Task: estimate the r2SCAN+rVV10 result for triclinic Al7Ga6MoSb6As7O in P1.
Answer: ΔHf -0.34 eV per atom

Task: estimate the DFT-r2SCAN result for rhombohedral Zn2Ag7Ca3 in R-3m.
Answer: ΔHf -0.23 eV per atom